Calculations on NaPb2GaBr6 in R3 with r2SCAN+rVV10 yield a heat of formation of -1.05 eV/atom.